First-principles data

According to r²SCAN+rVV10, RbCdPuTe3 in Cmcm has an atomic volume of 36.0 Å^3/atom.